First-principles data

[Boltzmann transport with scattering in proportion to the density of states (r2SCAN's bands fitted to HSE06's, with spin-orbit coupling)] SnMgCu2Te4 (space group I-42m, #121), temperature: 300, bands: hse06, doping: 20: Seebeck coefficient with 10²⁰ electrons per cm³ at 300 K, with scattering in proportion to the density of states = -27 μV/K, Seebeck coefficient with 10²⁰ holes per cm³ at 300 K, with scattering in proportion to the density of states = 54 μV/K